First-principles data

According to r2SCAN, CsCu3Sc2S5 (Cmcm) has a Sc NQCC (absolute value) of 8.36 MHz and a highest-frequency Sc NQR line of 1.76 MHz.